{"formula": "orthorhombic Fe3MnB2", "sg": "Fmm2", "xc": "SevenNet-l3i5 (machine-learned potential)", "unit-cell volume (Z = 4) [Å³]": 215.3}
{"formula": "BaLa2Zn2", "sg": "Cmmm", "xc": "r2SCAN", "unit-cell volume (10 atoms) [Å³]": 335.2}
{"formula": "monoclinic Hf2TiSnTe5S3", "sg": "Pm", "xc": "rev-vdW-DF2", "unit-cell volume [Å³]": 327.0, "number of formula units Z": 1}
{"formula": "alpha-Bi2Se3", "xc": "GFN1-xTB (tight binding)", "unit-cell volume (hexagonal axes) [Å³]": 383.9, "number of atoms in the cell": 15, "volume per atom [Å³]": 25.59}